Simulation summary

| Crystal | Symmetry | System | Functional | Remark | Result |
|---|---|---|---|---|---|
| HoFe₃C₂ | P6/mmm, No. 191 | - | PBEsol | - | electronic DOS in a window of about ±0.4 eV centered on the Fermi energy 1.404 states/eV per atom; spin polarization near E_F -59.62 %; highest spin magnetic moment among all atomic sites 3.662 Bohr magnetons |
| K₂Cu₄Am₄S₉ | C2/m, No. 12 | - | r2SCAN | - | plasma frequency 1.36 eV; root-mean-square Fermi velocity 1.88 ×10⁵ m/s; ρ_0 × λ 54.9 ×10⁻¹⁶ Ω m²; minimum plasma frequency 0.83 eV; largest principal value of ω_p 1.98 eV; ρλ along the most favorable axis 29.0 ×10⁻¹⁶ Ω m² |
| InAl(BO₃)₂ | R3̄, No. 148 | - | r2SCAN | - | phonon cutoff frequency 1421 cm-1; highest long-wavelength LO phonon frequency ω_LO 1421 cm-1; phonon band center 571 cm-1; Debye temp. (from avg. phonon frequency) 1095 K; widest phononic band gap 287 cm-1; energy of zero-point lattice vibrations 106.2 meV/atom |
| RbTlS2 | I4/mcm | - | r2SCAN+rVV10 | - | VB1–VB2 splitting 0.00 eV |
| ScGaO₃(213̄0) surface | P6₃cm, No. 185 | terminated by Ga₀.₅O (out of ScGaO₃) over a half-occupied layer of O, ScGa₀.₅O (out of ScGaO), a half-occupied layer of O and ScGaO₃, from the bulk band edges | HSE06 | - | surface ionization potential 7.3 eV |
| Ra2NbVO6 | I4/mmm | - | r2SCAN+U | - | average QTAIM charge of Ra 1.62 e; average QTAIM charge of Nb 2.77 e; average QTAIM charge of V 1.97 e; average QTAIM charge of O -1.33 e |
| Ca₂MoO₄ | Pbca, No. 61 | - | HSE06 | - | theoretical electronic band gap 1.7 eV |
| YbMgPd | Pnma, No. 62 | - | r2SCAN | metallic, and in good metals electrons carry most of the heat | Pugh's ductility index (B/G) 2.42; longitudinal speed of sound 3.56 km s⁻¹; S-wave velocity V_S 1.84 km s⁻¹; Debye velocity 2.06 km s⁻¹; Debye temp. 220 K; minimal lattice thermal conductivity (k_min) 0.52 W/mK |
| glassy Ge₂₉Si₃₀Se₂₂S₁₉ (at.%) | - | - | r2SCAN+rVV10 | a learned potential made the glass | harmonic specific heat at 500 K 0.449 J/g·K; harmonic specific heat at 600 K 0.455 J/g·K |
| CsNa3P4O12·4H2O | Imm2 | - | r2SCAN | - | second-order elastic constant C44 13.3 GPa; second-order elastic constant C55 17.2 GPa; second-order elastic constant C66 19.8 GPa |
| C13H10CrO5 | P-1 | - | r2SCAN+rVV10 | - | main component V_zz of the EFG tensor at Cr 3.38 ×10²¹ V/m²; (V_xx − V_yy)/V_zz at the Cr site 0.31; absolute value of eQV_zz/h at the chromium nucleus 12.2 MHz; highest nuclear quadrupole resonance frequency of chromium 6.22 MHz |
| CaMgNbO₄F | C2/c, No. 15 | - | r2SCAN shifted to the HSE06 gap | - | direct-transition absorption onset at α = 1 × 10⁴ cm⁻¹ 6.60 eV; theoretical absorption onset relative to the band gap 0.25 eV; direct-transition absorption onset at α = 10 × 10⁴ cm⁻¹ 6.79 eV; α at 589 nm (direct transitions only) 0.00 per μm; ideal solar conversion efficiency of a 0.5 micron thick PV cell without phonon-assisted absorption 0.0 % |
| Mg₃ZnAl | C2/m, No. 12 | - | r2SCAN | - | ε″ (interband, 0.5 eV) 105; ε″ (interband, 0.75 eV) 75; ε″ (interband, 1 eV) 45; ε″ (interband, 1.25 eV) 41; ε″ (interband, 1.5 eV) 35; ε″ (interband, 2 eV) 31 |
| Bi6O8S | R-3 | - | r2SCAN | - | pressure derivative of the band gap -18.8 meV/GPa; theoretical V(dE_g/dV) 0.35 eV; theoretical hydrostatic deformation potential of the lowest direct gap (dE/d ln V) -0.22 eV; B 18.4 GPa |
| MnFeO3 | Ibca | - | r2SCAN+U | - | incompressibility 185 GPa |
| Y2ZnSb4 | P-4m2 | - | r2SCAN+rVV10 | - | G 33.8 GPa; Young's modulus of elasticity 86.5 GPa; Poisson's ratio 0.28; mass per unit volume 6.66 g/cc; B 62.7 GPa; universal anisotropy index A^U 0.90 |
| maricite-type NaFePO₄ | - | - | r2SCAN+U | - | largest on-site spin moment (sphere-integrated) 3.48 Bohr magnetons; E(best non-AM order) − E(best AM order) -2.2 meV per magnetic atom |
| Dy₂Cu(SO₄)₂(TeO₃)₂ | P1̄, No. 2 | - | HSE06 | 4f levels left out | theoretical electronic band gap 4.3 eV |
| CaCu₅(101̄1) surface | P6/mmm, No. 191 | terminated by a half-occupied layer of Cu over Cu and CaCu₂ | r2SCAN | - | outward relaxation of surface Cu atoms relative to the slab center -0.17 Å |
| BaCaMgSb₂ | Cmc2₁, No. 36 | at 300 K | r2SCAN+rVV10 | - | 3rd-order/2nd-order force ratio in percent for thermal displacements with classical statistics 18; Γ_4ph as a percentage of Γ_total for heat-carrying phonons 9; percentage contribution of tunneling to thermal conductivity 4 |
| Ba2CaTeO6 | Fm-3m | electrons | HSE06 + spin-orbit coupling | - | thermopower at 600 K for a doping level of 1e+18 cm⁻³ -481 μV/K; thermopower at 600 K for a doping level of 1e+19 cm⁻³ -286 μV/K; thermopower at 600 K for a doping level of 1e+20 cm⁻³ -116 μV/K |
| Ag2SbCl8 | C2/m | - | r2SCAN+rVV10 | - | shortest Sb–Cl distance 2.40 Å; shortest Ag–Cl distance 2.42 Å |
| HfNbO₄ | I4₁md, No. 109 | - | r2SCAN shifted to the HSE06 gap | - | refractive index n (λ → ∞) 2.25; electronic contribution to the dielectric constant 5.04; RI at 589 nm 2.28; long-wavelength refractive-index anisotropy 0.124; optical birefringence at 589 nm 0.345; direct-transition absorption onset at α = 1 × 10⁴ cm⁻¹ 1.71 eV |
| YVO4 | I41/amd | Ru substituting for V, 1 in 6 | PBEsol | - | net spin magnetisation per cell 1 Bohr magnetons; highest spin magnetic moment among all atomic sites 0.603 Bohr magnetons |
| RbKS₂ | P6̄2m, No. 189 | - | r2SCAN+rVV10 | - | heat of formation -1.1 eV/atom |
| CuAlC₄N₄ | P4̄3m, No. 215 | - | r2SCAN | - | volume 20 Å3/atom |
| CdS2O3·2H2O | P21/c | - | r2SCAN+rVV10 | - | vibrational Helmholtz free energy at 50 K 154 meV/atom; vibrational Helmholtz free energy at 100 K 152 meV/atom; vibrational Helmholtz free energy at 200 K 143 meV/atom; vibrational Helmholtz free energy at 298 K 127 meV/atom; vibrational Helmholtz free energy at 600 K 52 meV/atom; vibrational Helmholtz free energy at 1000 K -93 meV/atom |
| KNa2CuF8 | P-1 | - | r2SCAN | - | absolute value of eQV_zz/h at the sodium nucleus 2.44 MHz; highest nuclear quadrupole resonance frequency of sodium 1.36 MHz; main component V_zz of the EFG tensor at Cu -11.3 ×10²¹ V/m²; (V_xx − V_yy)/V_zz at the Cu site 0.78; absolute value of eQV_zz/h at the copper nucleus 59.9 MHz; highest nuclear quadrupole resonance frequency of copper 32.9 MHz |
| Ra₃CoO₅ | I4/mcm, No. 140 | - | r2SCAN+U | One compound that might be among its lowest competing phases, Ra8Co7O21 (structure by analogy, space group Fdd2, with 72 atoms in its primitive cell), went uncalculated, so the energy above the hull may be too low | formation energy relative to the convex hull 0.0 meV/atom |
| Sr3AlV2O9 | P-3m1 | - | r2SCAN+U | - | saturation magnetic polarisation J_s 0.070 T; spin polarization at the Fermi level 100 % |
| columbite-type ZnV₂O₆ | - | Zn vacancy defect | HSE06 | - | (+4/+3) level relative to the valence band maximum 0.18 eV; (+4/+3) level's depth below the conduction band minimum 3.32 eV; (+3/+2) level relative to the valence band maximum 0.66 eV; (+3/+2) level's depth below the conduction band minimum 2.84 eV; (+2/-2) level relative to the valence band maximum 1.40 eV; (+2/-2) level's depth below the conduction band minimum 2.11 eV |
| CsRb₂MnO₄ | I4̄2m, No. 121 | - | SCAN | doubtful: it includes the strain energy of another functional's geometry | heat of formation -1.9 eV/atom |